First-principles data

compound	symmetry	functional	remark	result
cubic K<sub>2</sub>Pt(110) with a cubic AlP(110) overlayer	-	r²SCAN+rVV10	-	work of separation 1.17 J/m²; shortest distance across 2.53 Å; interface dipole 2.50 eV
TaFeIrPt	Pmmm	r²SCAN	-	mean interband ε2 from 800 to 2500 nm 21
Hf2Ta2Pd	I4/mmm	r²SCAN	metallic, and in good metals electrons carry most of the heat	bulk over shear modulus 2.58; longitudinal sound speed 4.10 km/s; transverse sound speed 2.07 km/s; mean sound speed 2.32 km/s; Debye temperature 261 K; minimum lattice thermal conductivity 0.65 W/(m K)
Y<sub>8</sub>SbP<sub>3</sub>Te<sub>4</sub>	No. 166	r²SCAN+rVV10	-	nearest neighbours (Y–P) 2.81 Å; nearest neighbours (Y–Sb) 2.96 Å; nearest neighbours (Y–Te) 3.03 Å
La<sub>2</sub>ONCl	No. 12	r²SCAN	-	hole mass (along b) 0.99 m_e; hole mass (along a) 3.7 m_e; hole mass (normal to the ab plane) 15 m_e
MgSc4S5	I4/m	r²SCAN	-	daylight through a 10 nm film 81 %; width of hyperbolic range 0.00 eV; mean interband ε2 from 800 to 2500 nm 21
caesium hexafluoroplatinate(IV)	No. 225	r²SCAN	-	computed smallest direct gap 3.211 eV
Nb<sub>12</sub>IrGa<sub>3</sub>	No. 47	r²SCAN	-	interband ε2 (3 eV) 19; interband ε2 (5 eV) 11